{"formula": "La2AlGe3", "sg": "Imm2", "xc": "r2SCAN", "net magnetic moment [μB/formula unit]": 0.00}
{"formula": "ScZr2N3", "sg": "C2/m", "xc": "r2SCAN", "net magnetic moment [μB/formula unit]": 0.00}
{"formula": "La2Ga6Al", "sg": "P-3m1", "xc": "r2SCAN", "net magnetic moment [μB/formula unit]": 0.00}
{"formula": "cubic perovskite BaRuO3", "sg": "Pm-3m", "xc": "PBEsol", "net magnetic moment [μB/formula unit]": 1.61}
{"formula": "GdFe2B2", "sg": "I4/mmm", "xc": "r2SCAN", "net magnetic moment [μB/formula unit]": 4.21}
{"formula": "Ta3FeCo7Sn", "sg": "R3m", "xc": "r2SCAN", "remark": "another spin order may be lower", "net magnetic moment [μB/formula unit]": 10.78}
{"formula": "In2TeSe5", "sg": "P-3m1", "xc": "r2SCAN+rVV10", "net magnetic moment [μB/formula unit]": 0.00}
{"formula": "HfTa4Fe", "sg": "C2/m", "xc": "HSE06", "remark": "another spin order may be lower", "net magnetic moment [μB/formula unit]": 1.1}
{"formula": "HgGeSe", "sg": "Imm2", "xc": "r2SCAN+rVV10", "net magnetic moment [μB/formula unit]": 0.00}
{"formula": "SmFe4Al8", "sg": "I4/mmm", "xc": "r2SCAN", "remark": "4f moments left out; the magnetic order is undecided", "net magnetic moment [μB/formula unit]": 7.22}
{"formula": "Np4O4IBr3", "sg": "I4mm", "xc": "rev-vdW-DF2", "remark": "another spin order may be lower", "net magnetic moment [μB/formula unit]": 16.00}
{"formula": "Ba2UO5", "sg": "C2/c", "xc": "r2SCAN", "net magnetic moment [μB/formula unit]": 0.00}